Calculated properties

Formula & Symmetry & Case & Method & Result \\
\hline
Cu2Ni3Co & #31 & - & PBEsol+DMFT & largest persistent d-electron local moment in the paramagnet 1.164 μB; maximum equal-time d-shell moment 1.685 μB; quasiparticle mass enhancement factor m*/mb 2.630 \\
half-Heusler BiCoHf & #216 & - & PBEsol+DMFT & largest persistent d-electron local moment in the paramagnet 0.022 μB; maximum equal-time d-shell moment 1.341 μB \\
NbTa4CrGe6 & #10 & - & PBEsol+DMFT & largest persistent d-electron local moment in the paramagnet 3.314 μB; maximum equal-time d-shell moment 3.566 μB \\
CoCs2F5 & #123 & - & PBEsol+DMFT & largest persistent d-electron local moment in the paramagnet 3.810 μB; maximum equal-time d-shell moment 3.832 μB \\
CoLu & #166 & - & PBEsol+DMFT & largest persistent d-electron local moment in the paramagnet 0.494 μB; maximum equal-time d-shell moment 1.480 μB; quasiparticle mass enhancement factor m*/mb 1.873 \\
TaNbVWTe8 & Cm & +3% biaxial strain in the (100) plane & PBEsol+DMFT & largest persistent d-electron local moment in the paramagnet 1.231 μB; maximum equal-time d-shell moment 2.196 μB; quasiparticle mass enhancement factor m*/mb 1.678 \\
CuAg2NiO4 & #10 & biaxial ε∥ = +0.5%, (001) plane & PBEsol+DMFT & largest persistent d-electron local moment in the paramagnet 1.769 μB; maximum equal-time d-shell moment 1.831 μB \\
Cu3Ag3Co2 & #38 & - & PBEsol+DMFT & largest persistent d-electron local moment in the paramagnet 1.288 μB; maximum equal-time d-shell moment 1.706 μB; quasiparticle mass enhancement factor m*/mb 3.626 \\
Co2B (dicobalt boride) & #140 & uniaxial [110] strain of -1% & PBEsol+DMFT & largest persistent d-electron local moment in the paramagnet 0.439 μB; maximum equal-time d-shell moment 1.484 μB; quasiparticle mass enhancement factor m*/mb 1.737 \\
Hf2TiCr2N5 & #166 & - & PBEsol+DMFT & largest persistent d-electron local moment in the paramagnet 2.660 μB; maximum equal-time d-shell moment 2.942 μB \\
Rh3W & #194 & - & PBEsol+DMFT & largest persistent d-electron local moment in the paramagnet 0.085 μB; maximum equal-time d-shell moment 1.277 μB; quasiparticle mass enhancement factor m*/mb 1.146 \\